Computed values

- a-As17Ge12Sb27Se44: r2SCAN+rVV10 (remark: a learned potential made the glass) density 5.00 g/cm³
- Nb0.25Ni0.25Ti0.25Zr0.25 amorphous alloy: DFT (r2SCAN) (remark: a learned potential made the glass) density 7.02 g/cm³
- monoclinic Ba2YB2O6Cl in P21/m: DFT (r2SCAN) density 4.47 g/cm³, energy above competing phases -12 meV/atom, cohesive energy 6.44 eV/atom
- rhombohedral MoLi3Se3F3 in R3: hybrid DFT (HSE06) density 4.045 g/cm³, mean distance to the nearest neighbour 2.112 Å, lattice constant a 5.685 Å, lattice constant c 18.07 Å, mean distance from the Se site to its first shell of neighbours 2.274 Å
- a-La0.57Ti0.43O1.715: r2SCAN+rVV10 (remark: a learned potential made the glass) density 5.45 g/cm³
- NaCd2InS4 in Amm2: DFT (PBEsol) density 3.991 g/cm³, mean distance to the nearest neighbour 2.462 Å
- B20C9Co9Fe62 amorphous alloy: DFT (r2SCAN) (remark: a learned potential made the glass) density 7.285 g/cm³, mean coordination 11.67, mean bond length 2.406 Å, formation energy 0.081 eV/atom
- a-Si0.63Ca0.37OxNy (N/(N+O) = 0.36): r2SCAN+rVV10 (remark: a learned potential made the glass) density 2.861 g/cm³, Young's modulus 108.155 GPa, mean coordination of the cations 4.744, mean bond length 2.033 Å, formation energy -2.443 eV/atom